First-principles data

We ran r2SCAN+rVV10 on C69N4 (R3) and found that its unit cell volume (hexagonal axes, Z = 3) is 1912 Å³.
When Ga2ScY5O2 (Amm2) is calculated with HSE06, the cell volume V is 409.8 Å³, the number of atoms in the cell is 20 and the volume per atom is 20.49 Å³.
We ran PBE on Hf5CN4 (C2/m) and found that its cell volume (20 atoms) is 236.9 Å³.
We ran r²SCAN on BaMg6Zn4 (P-6m2) and found that its unit cell volume (Z = 1) is 238.7 Å³ and its volume per atom is 21.70 Å³.